DFT results

Task: estimate the r²SCAN result for Cu4AgIn (space group Cmmm, No. 65).
Answer: volume of the unit cell 167.8 Å³ and number of atoms in the cell 12

Task: estimate the MACE-MPA-0 (machine-learned potential) result for ordered Zn0.875Hg0.125S (space group P3m1, No. 156).
Answer: volume of the unit cell (16 atoms) 336.8 Å³